Computed values

* Pt3Sn(111) on S-ended Ti2SC(0001) (211 MAX structure): r2SCAN+rVV10 (remark: this method failed its lab check) interface separation energy 1.61 J/m2, effective work of adhesion min(W_sep, 2γ_metal) 1.61 J/m2, contact angle θ 93 deg
* Fr3Hg2F9 [P-3m1]: HSE06 largest absolute integrated magnetization in any Hg atomic sphere 0.27 Bohr magnetons, largest absolute integrated magnetization in any F atomic sphere 0.23 Bohr magnetons
* SrScBi(001) slab [I4/mmm]: r2SCAN+rVV10 surface formation energy 0.45 J/m2
* C(0001) (P63/mmc) on top of XeF3(10-1) (P21/c): r2SCAN+rVV10 with HSE06 band edges (remark: this method failed a lab check: a barrier's change between two metals on one substrate) n-type Schottky barrier 0.306 eV, p-type Schottky barrier 3.93 eV
* Sc3CuZn2 [P4/mmm]: r2SCAN real permittivity ε′ at 633 nm 1.4, ε″(633 nm) 14
* Mg5CdO6 [C2/m], Cl on O's site, site 8j at 0.24 0.18 0.24: HSE06 E(+1/0) - E_VBM 4.53 eV, donor ionization energy (+1/0) 0.03 eV
* LuSeF [P4/nmm]: HSE06 calculated minimum direct band gap 1.964 eV
* FeSi-type PdAl(110) slab, outermost layer Pd, subsurface PdAl: r2SCAN vacuum work function 4.49 eV
* Ag2ZnSiO4 [I-4], n-type carriers: r2SCAN+SOC (remark: The undoped crystal's own electrons and holes change the coefficient by 10 μV/K or more up to 10¹⁸ per cm³ at 900 K, and the second set's often at heavier doping and lower temperature too. Those values hang on the gap, and on giving electrons and holes the same relaxation time. r2SCAN usually makes a gap too narrow. HSE06 gives these bands a gap of 2.06 eV) maximum power factor per unit relaxation time (PF/τ) at 300 K 2.4 ×10¹⁰ W/(m K² s), maximum power factor per unit relaxation time (PF/τ) at 600 K 6.5 ×10¹⁰ W/(m K² s), maximum power factor per unit relaxation time (PF/τ) at 900 K 12 ×10¹⁰ W/(m K² s)
* NaTaN2 [Pna21], (120) surface: r2SCAN+rVV10 surface ionization energy 4.46 eV
* ScIn [P4/mmm]: r2SCAN average Bader volume of Sc 13.8 Å^3, average Bader volume of In 30.7 Å^3
* Y2FeRh4B4 [Fmmm]: r2SCAN Y 4d contribution to N(EF) in states per eV per Y atom 0.26, Fe 3d contribution to N(EF) in states per eV per Fe atom 0.46, Rh 4d contribution to N(EF) in states per eV per Rh atom 0.11, B 2p contribution to N(EF) in states per eV per B atom 0.083
* TiNb3O6 [R-3]: HSE06, of the electrons alone, at long wavelengths birefringence magnitude 0.091, refractive index 2.716
* Ca3Ni2Pd7 [R-3m]: r2SCAN average net Bader charge per Ca atom 1.40 e, average net Bader charge per Ni atom 0.05 e, average net Bader charge per Pd atom -0.62 e
* SrBiO2(NO3) [Cm]: r2SCAN (remark: signs depend on the cell's orientation) clamped-ion electro-optic coefficient r21 0.83 pm/V, clamped-ion electro-optic coefficient r42 0.90 pm/V, clamped-ion electro-optic coefficient r33 0.22 pm/V, clamped-ion electro-optic coefficient r23 0.84 pm/V, clamped-ion electro-optic coefficient r62 0.77 pm/V, clamped-ion electro-optic coefficient r13 0.09 pm/V
* Ba3Sr8Ca3 [C2/m]: r2SCAN plasma energy ħω_p 1.24 eV, √⟨v_F²⟩ 2.06 ×10⁵ m/s, ρ0λ product 75.7 ×10⁻¹⁶ Ω m², minimum plasma frequency 1.05 eV, maximum Drude plasma frequency 1.38 eV, resistivity × MFP along the best axis 63.1 ×10⁻¹⁶ Ω m²
* Ta2Ni4Ir [C2/m]: r2SCAN, with independent particles extinction coefficient k of the film at 365 nm 3.69, 365 nm refractive index (RI) of the film 3.33
* orthorhombic SiP2 [Pnma], atomically thin sheet, 3-layer stack: rVV10 cleavage energy 0.42 J/m2
* Rh2PtCu [R3m]: r2SCAN electric field gradient (EFG) Vzz at copper nuclei -1.75 ×10²¹ V/m², electric field gradient asymmetry η at the copper nucleus 0.00, absolute value of eQV_zz/h at the copper nucleus 9.30 MHz, position of the highest-frequency peak in the copper NQR spectrum 4.65 MHz
* Mg3Cu8In [Cm], Mn substitutional on Cu (site 1 of 4), 1 out of 24: PBEsol cell parameter a 8.504 Å, b lattice parameter 4.906 Å, lattice parameter c 8.560 Å, mean dopant-site bond length (CN = 6) 2.497 Å, volume change per atom 0.580 %
* zincite (ZnO), defect pair of an In substitutional on Zn and an O vacancy defect: r2SCAN E(+3/+1) - E_VBM -0.19 eV
* ZrSi2(001) (Cmcm) deposited on MgBe2N2(10-11) (P-3m1): r2SCAN+rVV10 shortest interfacial contact distance 2.48 Å, interface dipole Δ 0.93 eV
* CsTbS2 [P63/mmc], holes: HSE06 thermoelectric power at 900 K and a carrier density of 1e+18 cm⁻³ 759 μV K⁻¹, thermoelectric power at 900 K and a carrier density of 1e+19 cm⁻³ 561 μV K⁻¹, thermoelectric power at 900 K and a carrier density of 1e+20 cm⁻³ 364 μV K⁻¹, thermoelectric power at 900 K and a carrier density of 1e+21 cm⁻³ 180 μV K⁻¹
* Ti3Te [P21/m]: r2SCAN Ti 3d orbital occupancy per atom 3.0, occupied Ti 3d band centre relative to EF -1.32 eV, Te 5s orbital occupancy per atom 1.7, occupied Te 5s band centre relative to EF -13.05 eV, Te 5p orbital occupancy per atom 4.4, occupied Te 5p band centre relative to EF -4.94 eV
* K4Ce3ScS8 [R-3m]: r2SCAN+rVV10 ΔE to next VB (same spin) 0.00 eV, E_VBM − E_VBM(opposite spin) 0.03 eV
* Bi2MnS4 [Fd-3m], at a temperature of 300 K: r2SCAN+rVV10 percentage ratio of third-order to harmonic forces under classical thermal sampling 22, percent 4-phonon contribution to τ⁻¹ of heat-carrying phonons 19, Wigner coherence term as a percentage of total κL 12
* Y2Pd5Si2 [P4/mmm]: PBEsol K0 146 GPa
* Au [Fm-3m]: BLYP second-order elastic constant C33 110 GPa, second-order elastic constant C44 7.7 GPa, second-order elastic constant C66 7.7 GPa [measured: C44 42 GPa (fcc, 298 K)]
* YMnSe3 [Pnma], (101) surface, ending in Se over Y: r2SCAN vacuum work function 5.64 eV
* ZrNiH3 [Cmcm]: r2SCAN+SOC (remark: The undoped crystal's own electrons and holes change the coefficient by 10 μV/K or more up to 10²¹ per cm³ at 300 K, up to 10²¹ at 600 K and up to 10²¹ at 900 K, and the second set's often at heavier doping and lower temperature too. Those values hang on the overlap, and on giving electrons and holes the same relaxation time. r2SCAN can close a real gap) σa/τ (undoped, 300 K) 390 ×10¹⁸ per Ω m s, σa/τ (undoped, 600 K) 390 ×10¹⁸ per Ω m s, σa/τ (undoped, 900 K) 390 ×10¹⁸ per Ω m s, undoped conductivity σ along lattice vector b divided by scattering time τ at 300 K 240 ×10¹⁸ per Ω m s, undoped conductivity σ along lattice vector b divided by scattering time τ at 600 K 250 ×10¹⁸ per Ω m s, undoped conductivity σ along lattice vector b divided by scattering time τ at 900 K 250 ×10¹⁸ per Ω m s
* Pnma Sr2Ge(001) on P-3m1 Nd2O2Se(01-11): r2SCAN+rVV10 work of separation per unit area 0.67 J/m2, shortest interfacial contact distance 2.40 Å, interface dipole Δ -0.53 eV
* RbMnCl2F [P4/mmm]: r2SCAN+U distance to the convex hull 14 meV atom⁻¹, ρ_calc 3.42 g/cc